Simulation summary

| Crystal | Space group | Method | Remark | Result |
|---|---|---|---|---|
| Zr₂PtNiSi₂ | No. 160 | GGA-PBEsol | - | conventional cell volume (hexagonal axes) 311.5 Å³; number of atoms in the cell 18; volume per atom 17.30 Å³ |
| La₂LuTaO₇ | No. 65 | r²SCAN | - | unit-cell volume 320.0 Å³; number of formula units Z 2; volume per atom 14.55 Å³ |
| Pb₃GeSn₂ | No. 8 | MACE-MPA-0 (machine-learned potential) | - | unit cell volume (12 atoms) 440.5 Å³ |
| Ti₃Se | No. 223 | HSE | - | unit-cell volume (8 atoms) 124.2 Å³ |
| Zn₄TeSe₃ | No. 215 | PET-MAD-S 1.6 (machine-learned potential) | - | volume of the unit cell (8 atoms) 193.2 Å³; volume per atom 24.14 Å³ |
| Ga₄Al₄N₃As₅ | No. 6 | GGA-PBEsol | - | volume of the unit cell (16 atoms) 280.3 Å³; volume per atom 17.52 Å³ |
| K₃LaBr₆ | No. 148 | r²SCAN | - | cell volume (hexagonal axes, 30 atoms) 1227 Å³ |
| Ag₉Li | No. 123 | HSE | doubtful: it relaxed to a cell whose proportions differ from the given one's by over 8% | unit cell volume (10 atoms) 174.2 Å³ |